tetragonal Al5BeMg9Cu5Te20 in I-4 by DFT-HSE06 -> calculated band gap 2.64 eV
cubic AgCs2SbF6 in Fm-3m, at the lattice parameters of Cs2KSbF6 by DFT (LDA) -> calculated band gap 2.04 eV
tetragonal ZnK2GeO4 in I-4, at the lattice parameters of K2CdGeO4 by r2SCAN+D3(BJ) -> calculated band gap 3.24 eV
B1 InN, (110)-plane biaxial strain: -2.4% by DFT-HSE06 -> calculated band gap 1.23 eV [observed: unstrained InN (P63mc): band gap = 0.68 eV (300 K, direct)]
tetragonal ordered Mg0.5Zn0.5O in P4/mmm, start: r²SCAN by GW (G0W0 from r2SCAN) -> calculated band gap 4.18 eV [observed: Mg0.5Zn0.5O (alloy): band gap = 4.5 eV (film)]
La3CuGeSe7 in P63 by r2SCAN+rVV10 -> calculated band gap 1.53 eV [observed: band gap = 2.0 eV (hexagonal, approximate value)]
Ba4AsTe2Br in I4/mmm, on the lattice of Ba4SbTe2Br by PBEsol0 -> calculated band gap 2.12 eV
tetragonal ZnIr4Ca2Ge3 in P-4m2 by BLYP -> calculated band gap 0.00 eV
hexagonal ZnAu2 in P6_3/mmc by DFT-r2SCAN -> calculated band gap 0.00 eV
monoclinic LuO2(010) surface in C2/m, d_slab = 5.3 Å by r2SCAN+SOC -> calculated band gap 2.59 eV
Pr3ReO7 in Cmcm by DFT-HSE06 (remark: 4f levels left out) -> calculated band gap 1.62 eV
monoclinic AuAsCO in P2_1/m, at the lattice parameters of AgAsCO by DSH -> calculated band gap 2.15 eV
monoclinic GaInCdSe2Te2 in C2, +2.4% strain applied along the [001] axis by DSH -> calculated band gap 2.04 eV
monoclinic InLi2SbS4 in P2/m by DFT-HSE06 -> calculated band gap 1.27 eV
tetragonal ZnCeSbN in P4/nmm by DFT-r2SCAN -> calculated band gap 0.12 eV
monoclinic Li2WO6Te in P2_1/c, single point on the r2SCAN geometry by G0W0 from PBE -> calculated band gap 5.57 eV